DFT results

HSE predicts that a substitutional vanadium impurity at the tellurium site in potassium tellurite (P-3) has a (+/−) level relative to the valence band maximum of 3.01 eV and a (+/−) level's depth below the conduction band minimum of 1.74 eV. r²SCAN gives Ag2CuAsS4 (I-4) (temp. 300 K) a κ_lat of 0.44 W/m-K, a κ_lat without phonon-isotope scattering of 0.44 W/m-K, a lattice contribution to the thermal conductivity with 100 nm grains of 0.41 W/m-K, a lattice thermal diffusivity of 0.24 mm²/s, a C_V/V of 1.82 MJ/(m³ K) and a mode-heat-capacity-weighted average anharmonic linewidth as a percentage of frequency of 7.4. r2SCAN+U predicts that AcCoSbO6 (C2) has an effective mass of holes at 20° to the c-axis of 3.5 m0, a m_h* (∥ b) of 5.0 m0 and a hole effective mass at 20° from the a* axis of 12 m0. HSE06 + SOC gives electrons in Zr2NiRuSb2 (I-42d) a 900 K Seebeck coefficient when doped to 1e+18 carriers per cubic centimeter of -353 μV/K, a 900 K Seebeck coefficient when doped to 1e+19 carriers per cubic centimeter of -443 μV/K, a 900 K Seebeck coefficient when doped to 1e+20 carriers per cubic centimeter of -257 μV/K and a 900 K Seebeck coefficient when doped to 1e+21 carriers per cubic centimeter of -96 μV/K. r2SCAN+rVV10 predicts that K2NaErBr6 (P21/c) has a shortest Er–Br bond length of 2.75 Å, a shortest Na–Br bond length of 2.88 Å and a shortest K–Br bond length of 3.25 Å. GGA-PBEsol predicts that SnBiSe3 (P21/m) has a bulk elastic modulus of 31 GPa. r²SCAN predicts that Hf6C (P-31m) has a ratio of absorption cross-section to particle volume for a small sphere suspended in water at wavelengths of 400 to 700 nm of 14 μm²/μm³ and a ratio of absorption cross-section to particle volume for a small sphere suspended in water at wavelengths of 700 to 1350 nm of 5.1 μm²/μm³. r2SCAN+rVV10 gives the 121Sb Mössbauer effect in RbCo2SbCl8 (R-3) a Sb IS vs. InSb of -10.59 mm/s, a Sb quadrupole coupling constant of 0.25 mm/s, an EFG V_zz (Sb) of -0.58 ×10²¹ V/m² and an EFG asymmetry parameter η at the Sb site of 0.00. r²SCAN gives Ag3TaF8 (C2/c) an EFG V_zz (Ta) of 20.6 ×10²¹ V/m², an EFG asymmetry parameter η at the Ta site of 0.60, an unsigned quadrupole coupling constant (QCC) of Ta of 1580 MHz and a max. NQR freq. (Ta) of 326 MHz. r2SCAN+rVV10 with HSE06 band edges predicts that F on Se's site in Sr2GeSe4 (Ama2) (site 4b at 0.25 0.08 0.81, in the growth that favours it most) (remark: further charges may be stable) has a charge-state +1 formation energy (E_F at the VB maximum) of -0.23 eV, a charge-state 0 formation energy (E_F at the VB maximum) of 1.54 eV and a charge-state -1 formation energy (E_F at the VB maximum) of 3.15 eV. r²SCAN predicts that CaMg13 (Fm-3c) has a mean atoms-in-molecules (AIM) basin volume for Ca of 20.9 Å³ and a mean atoms-in-molecules (AIM) basin volume for Mg of 22.0 Å³. r2SCAN+rVV10 with HSE06 band edges gives the 2D heterostructure CdBr2/GaGeTe a conduction band discontinuity ΔE_c (positive if higher in the top layer) of 0.207 eV.